Simulation summary

r2SCAN predicts that Zr₂CAs (space group P6₃/mmc) has a total spin moment per formula unit of 0.00 μB.

r2SCAN+U predicts that K₂NpI₂Cl₄ (space group I4/mmm) has a net moment of 0.00 μB/formula unit.

r2SCAN predicts that Bi₆SbO₁₂ (space group R-3) has a net magnetic moment of 0.00 μB/formula unit.

r2SCAN gives MnPd₅Ni₆ (space group Pmm2) (remark: another spin order may be lower) a magnetic moment per formula unit of 9.91 μB.

r2SCAN gives Rb₅TlO₄ (space group Cmc2₁) a magnetic moment per formula unit of 0.00 μB.

r2SCAN predicts that In₇SnGe₇BO₂₈ (space group P1) has a total magnetic moment of 0.00 μB/formula unit.

r2SCAN gives TaMo₄C (space group P4mm) a net moment of 0.00 μB/formula unit.

HSE06 gives Mn2Fe4CoNi2Pd3 (space group Pmm2) (remark: another spin order may be lower) a total spin moment per formula unit of 25.03 μB.